Computed values

Formula & Symmetry & Method & Remark & Undoped Seebeck coefficient (a, 600 K) [μV/K] & Undoped Seebeck coefficient (a, 900 K) [μV/K] & Undoped Seebeck coefficient (c, 600 K) [μV/K] & Undoped Seebeck coefficient (c, 900 K) [μV/K] \\
\hline
AgZn2BO4 & I-42m & r²SCAN + SOC & The undoped crystal's own electrons and holes change the coefficient by 10 μV/K or more up to 10¹⁹ per cm³ at 900 K, and the second set's often at heavier doping and lower temperature too. Those values hang on the gap, and on giving electrons and holes the same relaxation time. r2SCAN usually makes a gap too narrow. HSE06 gives these bands a gap of 2.09 eV & -406 & -268 & -733 & -499 \\